Simulation summary

vacancy-ordered double perovskite Cs2SnI6 by HSE06 -> calculated direct band gap 0.77 eV, calculated band gap with SOC 0.63 eV, calculated lowest direct energy gap with spin–orbit effects 0.63 eV
NaBi3O4Br2 (Amm2) by HSE06 -> calculated direct band gap 3.82 eV, calculated band gap with SOC 2.73 eV
LiLa2ScS5 (Cmc2_1) by HSE06 -> calculated direct band gap 1.70 eV, calculated band gap with SOC 1.59 eV
C12H16MgO8 (P21/c) by HSE06 -> calculated direct band gap 4.66 eV, calculated band gap with SOC 4.62 eV
CdBe4Te5 (P2_1) by r2SCAN+rVV10 -> calculated direct band gap 2.71 eV
KLiPbCl6 (P312) by HSE06 -> calculated direct band gap 2.90 eV, calculated band gap with SOC 2.85 eV, calculated lowest direct energy gap with spin–orbit effects 2.88 eV
CsPtH2F8 (P-1) by HSE06 -> calculated direct band gap 1.78 eV
C8H10Cl3PTi (P-1) by HSE06 -> calculated direct band gap 3.18 eV, calculated band gap with SOC 3.16 eV